Computed values

At the r2SCAN+U+rVV10 level, Fe₃TaO₇ (space group No. 166) shows a cell volume (hexagonal axes) of 893.0 Å³ and a number of formula units Z of 6.
According to vdW-DF2, BaMg₃O₄ (space group No. 65) has a cell volume (Z = 2) of 216.6 Å³ and a volume per atom of 13.54 Å³.
At the MACE-MPA-0 (machine-learned potential) level, Ge₂SnSiO₈ (space group No. 44) shows a cell volume of 239.7 Å³ and a number of formula units Z of 2.
According to LDA, Mo2IrCu (space group Pmm2) has a cell volume of 54.96 Å³, a number of atoms in the cell of 4 and a volume per atom of 13.74 Å³.
At the MACE-MPA-0 (machine-learned potential) level, Zn₃PbCd₆S₂Te₈ (space group No. 1) shows a cell volume of 661.2 Å³ and a number of formula units Z of 1.
According to PBE+D3(BJ), HfNCl (space group No. 166) has a cell volume (hexagonal axes, 18 atoms) of 303.2 Å³.
According to r2SCAN, AuIn2 (space group R-3m) has a cell volume (hexagonal axes, 18 atoms) of 440.3 Å³.
According to r2SCAN, GaAlS3 (space group C2/m) has a cell volume of 378.1 Å³, a number of formula units Z of 4 and a volume per atom of 18.91 Å³.